[r2SCAN+rVV10] tungsten difluoride dioxide (Cmcm, orthorhombic), at 300 kelvin: median speed (heat carriers along the best direction) = 2.5 km/s, median lifetime (heat carriers along the best direction) = 2.6 ps
[HSE12s] LiCrSe2 (R3m): lowest optical phonon at the zone centre (negative if imaginary) = 130.2 cm⁻¹